At the revPBE level, Na2In2GeSe6 (space group Cc, monoclinic) shows a formation energy per atom of -0.69 eV/atom.
At the r2SCAN level, NbWGe2Si2 (space group C2/m, monoclinic) (biaxial ε_∥ = +1.6%, (001) plane) shows a length of lattice vector a of 8.906 Å, a b-axis length of 3.352 Å, a unit cell dimension c of 6.565 Å, a D_calc of 8.747 g/cm^3, an average distance from each atom to its closest neighbor of 2.685 Å and a shortest Nb–X distance (X in the first shell) of 2.730 Å.